Simulation summary

MgHfIrAl in F-43m by BEEF-vdW => lowest q = 0 optical phonon frequency ν_opt (minus sign if imaginary) 133.1 cm-1, photon energy at which the absorption coefficient reaches 10 μm⁻¹ 1.659 eV, R(589 nm) 47.68 %, index of refraction at 589 nm 4.960, extinction coefficient k at 589 nm 1.549, index of refraction at 193 nm 1.449
Be2 Mg1 S3(010) in Cc, No. 9, 16.4 Å slab by HSE06 hybrid DFT => calculated minimum vertical band gap 4.281 eV
Al2 Cs2 O9 P2 in P-1, No. 2, electrons in the conduction band by HSE06 + SOC => S at carrier concentration 1e+18 cm⁻³ and T = 300 K -392 μV/K, S at carrier concentration 1e+19 cm⁻³ and T = 300 K -202 μV/K, S at carrier concentration 1e+20 cm⁻³ and T = 300 K -63 μV/K
Fe1 Mn1 Ti4 in P4/mmm, No. 123 by r2SCAN meta-GGA => volume 14.8 A^3/atom